DFT results

spinel magnesium ferrite, temp. 300 K
functional: r2SCAN+U
cubic forces at classical thermal displacements percent of harmonic: 16
four phonon percent of heat carrying phonons scattering: 5
tunnelling percent of conductivity: 3

zinc-blende BeS (F-43m), electrons
functional: HSE06+SOC
Seebeck coefficient at 900 K (doping 1e+18 per cm³): -611 μV/K
Seebeck coefficient at 900 K (doping 1e+20 per cm³): -223 μV/K
Seebeck coefficient at 900 K (doping 1e+21 per cm³): -76 μV/K

Ru2IrPt2Au2 (I4/mmm)
functional: r²SCAN
volume: 15.2 Å³/atom

Zr2Mn2In (Cmmm)
functional: r²SCAN
nearest neighbours (Mn–Mn): 2.66 Å
nearest neighbours (Mn–In): 2.82 Å
nearest neighbours (Zr–Mn): 2.92 Å

Cu2BeGeTe4 (I-4)
functional: r2SCAN+SOC
remark: The undoped crystal's own electrons and holes change the coefficient by 10 μV/K or more up to 10¹⁹ per cm³ at 300 K, up to 10²⁰ at 600 K and up to 10²⁰ at 900 K, and the second set's often at heavier doping and lower temperature too. Those values, of which some even have their sign reversed, hang on the gap, and on giving electrons and holes the same relaxation time. r2SCAN usually makes a gap too narrow. HSE06 gives these bands a gap of 0.52 eV
undoped Seebeck coefficient (a, 300 K): -41 μV/K
undoped Seebeck coefficient (a, 600 K): -34 μV/K
undoped Seebeck coefficient (a, 900 K): -20 μV/K
undoped Seebeck coefficient (c, 300 K): -32 μV/K
undoped Seebeck coefficient (c, 600 K): -15 μV/K
undoped Seebeck coefficient (c, 900 K): 9 μV/K

SrNi9Zn4 (I4/mcm)
functional: r²SCAN
field gradient Vzz (Sr): -2.43 ×10²¹ V/m²
field gradient's asymmetry (Sr): 0.00
quadrupole coupling size (Sr): 17.9 MHz
highest NQR line (Sr): 2.98 MHz
field gradient Vzz (Zn): -3.72 ×10²¹ V/m²
field gradient's asymmetry (Zn): 0.27

Cu2Sb-type manganese aluminum germanide (P4/nmm), j: 0.38, double counting: fixed, bands: r2scan, kelvin: 600
functional: r2SCAN+DMFT at 600 K with J = 0.38 eV and a fixed double counting
magnetic ions' share of the states at the poorer edge of the gap by DMFT, taken as 0 if there is no gap or a wide band sets it: 0.00 %

Ba2ZrTaO6 (Fm-3m), (111) surface, terminated by a half layer of Zr, with BaO3 beneath
functional: r²SCAN
surface energy: 1.50 J/m2

SrMnSb2 (P4/nmm)
functional: SCAN+rVV10
volume: 27.6 Å³/atom

Ti4N3O (Cmmm)
functional: r²SCAN
volume: 9.6 Å³/atom

trigonal yttrium oxide sulfide, fluorine on the sulfur site, in the growth environment that most promotes this defect
functional: r2SCAN with HSE06 band edges
formation energy with Fermi level at valence band top (charge +1): -2.64 eV

Rb2NaNbSe4 (Fddd)
functional: r2SCAN+rVV10
quadrupole coupling size (Na): 2.71 MHz
highest NQR line (Na): 1.36 MHz
field gradient Vzz (Nb): -2.06 ×10²¹ V/m²
field gradient's asymmetry (Nb): 0.39
quadrupole coupling size (Nb): 15.9 MHz
highest NQR line (Nb): 2.62 MHz

Ba2ZnSbN (P21/m), temp. 600 K
functional: r2SCAN+rVV10
cubic forces at classical thermal displacements percent of harmonic: 29
four phonon percent of heat carrying phonons scattering: 17
tunnelling percent of conductivity: 14

Sc3Ge2 (R-3), neutral scandium self-interstitial, periodic cell with 30 atoms
functional: r²SCAN
density of states within about 0.4 eV of the Fermi level: 0.715 states/eV per atom

MgPd2In3 (P-4m2), spin-orbit: if heavy
functional: anisotropic Eliashberg theory in r2SCAN
superconducting temperature by anisotropic Eliashberg theory in r2SCAN, with any correction for spin-orbit coupling: 0.0 K

Ca4NBiTe (Cmcm)
functional: PET-OMAD-S (machine-learned potential)
energy of formation: -1.25 eV/atom